Calculated properties

Task: estimate the r2SCAN result for Ti4CN3 [Pm-3m].
Answer: median phonon energy weighted by contribution to the resistivity at 77 K 23 meV

Q: What does r2SCAN give for ScBeB14 [Imma]?
A: The net magnetic moment μ is 0.0 μB per atom.

Q: What does vdW-DF3-opt1 give for PbGe₇ [R3]?
A: The density of states within about 0.2 eV of the Fermi energy is 0.286 states/eV per atom.

Q: What does r2SCAN give for Sr2NiSi2 [C2/m]?
A: The free-carrier plasma energy without interband screening is 3.31 eV, the minimum unscreened plasma energy over polarizations is 1.73 eV, the position of the lowest plasmon resonance is 12.77 eV, the solar absorptivity of the opaque material is 53 %, the visible light transmittance of a 10 nm film is 42 % and the spectral width of the indefinite-permittivity range is 0.00 eV.

Task: estimate the HSE06 with spin–orbit coupling result for hole carriers in Ca₃Al₃SbSi₂O₁₄ [P321] (remark: The holes are so heavy that they may hop rather than move in bands, which the calculation assumes).
Answer: max. power factor/τ (T = 300 K) 9.9 ×10¹⁰ W/(m K² s), max. power factor/τ (T = 600 K) 14 ×10¹⁰ W/(m K² s) and max. power factor/τ (T = 900 K) 14 ×10¹⁰ W/(m K² s)

Q: What does r2SCAN+U give for Rb3CoO3 [P63/m]?
A: The heat of formation is -1.4 eV/atom.

Task: estimate the r2SCAN result for Ca₂Mn₃Ni₃Al₂B₂ [P6mm].
Answer: heat of formation -0.3 eV/atom

Q: What does r2SCAN+rVV10 give for CsTl5Bi2 [Immm]?
A: The N(EF) with SOC is 0.45 per eV per atom.

Q: What does r2SCAN give for the (100) surface of Mg7Zn8In5N5S15 [Pmc21]?
A: The surface energy σ is 0.5 J m⁻².

Q: What does SCAN give for Tl₃VS₄ [I4̄3m]?
A: The heat of formation is -0.7 eV/atom.

Q: What does HSE06 with spin–orbit coupling give for hole carriers in Ca₄SbAsO [I4mm]?
A: The maximum PF/τ at 300 K with a Seebeck coefficient of at least 100 μV/K in magnitude is 4.2 ×10¹⁰ W/(m K² s).

Task: estimate the r2SCAN+rVV10 result for K₂TiTeS₂(311) surface [Cmcm].
Answer: surface energy σ 0.3 J m⁻²